First-principles data

K3H2F in P-3m1 / SevenNet-0 (machine-learned potential) / cell volume V 130.9 Å³ / number of formula units Z 1
CuPt2Mg in Cmmm, orthorhombic / r²SCAN / cell volume V 114.6 Å³ / number of formula units Z 2 / volume per atom 14.33 Å³
BeMoO4 in I-4 / r²SCAN / cell volume V (12 atoms) 229.8 Å³
Ni3PtGeSi3 in Pm, monoclinic / PBEsol / cell volume V (Z = 1) 103.6 Å³
CdZnTe2 in I-42d / PET-OMat-S (machine-learned potential) / cell volume V 524.1 Å³ / number of formula units Z 4
Ni3FeSi4 in R3 / PBEsol / cell volume V (hexagonal axes) 262.0 Å³ / number of formula units Z 3 / volume per atom 10.92 Å³
CrMo2O8 in C2/m / r²SCAN+U / cell volume V 317.7 Å³ / number of atoms in the cell 22
CdMgSSe in R3m, rhombohedral / PET-MAD-S 1.6+D3(BJ) (machine-learned potential) / cell volume V (hexagonal axes) 303.6 Å³ / number of formula units Z 3 / volume per atom 25.30 Å³
SnLiPd2 in Fm-3m, cubic / r²SCAN / cell volume V (Z = 4) 249.4 Å³
Zn3S2Se in P3m1, trigonal / PET-OMAD-S+D3(BJ) (machine-learned potential) / cell volume V 117.8 Å³ / number of formula units Z 1 / volume per atom 19.64 Å³
Sc2TiInN in P4/mmm / PET-OMat-S (machine-learned potential) / cell volume V 84.26 Å³ / number of formula units Z 1
WCr4Pt in F-43m / r²SCAN / cell volume V (24 atoms) 304.8 Å³
InNiTlI6 in C2/c, monoclinic / r²SCAN+U / cell volume V (36 atoms) 1575 Å³
Cu2InGaTe4 in I-4 / r²SCAN / cell volume V 460.3 Å³ / number of atoms in the cell 16
GaAg2BaAs in I4mm, tetragonal / LDA / cell volume V (10 atoms) 214.4 Å³
sodium orthotantalate in C2/m, monoclinic / r²SCAN / cell volume V 775.7 Å³ / number of formula units Z 8 / volume per atom 12.12 Å³
AuTa3O8 in Ibam / r²SCAN / cell volume V 534.7 Å³ / number of atoms in the cell 48
BaSrZrSnO6 in P42/mmc / PBEsol / cell volume V 280.9 Å³ / number of formula units Z 2
Al4Ni3Fe in P4/mmm, tetragonal / r²SCAN / cell volume V (Z = 1) 93.31 Å³ / volume per atom 11.66 Å³
Pb4IBr7 in Cm, monoclinic / AM05 / cell volume V (24 atoms) 924.4 Å³ / volume per atom 38.52 Å³
Sc6Mg2BO in Fm-3m, cubic / r²SCAN / cell volume V (40 atoms) 789.8 Å³ / volume per atom 19.75 Å³
L12 ScIr3 in Pm-3m / r²SCAN / cell volume V (4 atoms) 60.16 Å³ / volume per atom 15.04 Å³
Ni12Fe3Ta in P4/mmm, tetragonal / r²SCAN / cell volume V (16 atoms) 178.6 Å³
SnSi3 in R3m, rhombohedral / PBE / cell volume V (hexagonal axes) 287.7 Å³ / number of formula units Z 3